formula  symmetry  theory  result
NiRhRu$_2$  P3m1  PBEsol  bulk modulus K 295 GPa
SnHgF$_6$  R-3  r²SCAN+rVV10  density 6.20 g/cm³; energy above the lowest-energy combination of other phases -23 meV per atom; cohesive energy 3.52 eV atom⁻¹